Calculations on a (011) slab of C$_{13}$H$_{10}$CdFNO$_{5}$ (P-1) (terminated by O over 2 H) with r²SCAN+rVV10 yield a surface energy of 0.2 J/m².

With r²SCAN with spin–orbit coupling, we obtain for Hg$_{2}$O$_{2}$HBr (Cmmm) a valence split off energy of 0.46 eV, a valence spin splitting of 0.00 meV, a valence spin splitting coefficient α of 0.00 eV Å, a conduction spin splitting of 0.00 meV and a conduction spin splitting coefficient α of 0.00 eV Å.

With r²SCAN, we obtain for SrAg$_{6}$O$_{4}$ (Pnna) a rms displacement along one axis at 298 K (Ag) of 0.138 Å, a rms displacement along one axis at 298 K (Sr) of 0.106 Å and a rms displacement along one axis at 298 K (O) of 0.129 Å.

Calculations on tantalum(V) oxybromide (TaOBr$_{3}$) (P4$_{2}$/mnm) with r²SCAN yield a density of 5.24 g/cm³, an energy above competing phases of -13 meV/atom and a cohesive energy of 4.62 eV/atom.

With r²SCAN+rVV10, we obtain for Fm-3m HgF2(110) on P-3m1 BaMg2Sb2(10-11) a work of separation of 2.96 J/m² and a shortest distance across of 1.86 Å.

With G0W0@HSE06, we obtain for (NO2)Zr2(PO4)F6 (I41md) (start: HSE06) a least direct gap by G0W0 from HSE06 of 8.12 eV and an excess of the least direct gap over the band gap by G0W0 from HSE06 of 0.00 eV.

With r²SCAN with spin–orbit coupling, we obtain for CrPt2Sn4 (R-3m) an orbital moments (spins along c, Cr) of -0.018 μB.

With r²SCAN+rVV10, we obtain for Cd(0001) on TiSi(110) (FeB structure) a work of separation of 1.34 J/m², a work of adhesion (at most twice the metal's surface energy) of 0.92 J/m², a contact angle of 0 degrees and a spacing of 1.98 Å.

With r²SCAN, we obtain for KCa$_{2}$PuO$_{6}$ (R3) a site moments (Pu) of 1.18 μB.

Calculations on RbSrSbCl$_{6}$ (P312) (cell parameters taken from RbCaSbCl$_{6}$) with GGA-PBEsol (remark: without LO-TO splitting) yield a highest zone-center phonon frequency of 247 cm⁻¹.

Calculations on lanthanum orthoantimonate (LaSbO$_{4}$) (C2/c) with r²SCAN yield a rms displacement at 298 K (O, a) of 0.079 Å, a rms displacement at 298 K (O, b) of 0.081 Å and a rms displacement at 298 K (O, c) of 0.080 Å.

With HSE, we obtain for Ag$_{2}$SbXeF$_{11}$ (C2/c) a theoretical least direct gap of 1.18 eV.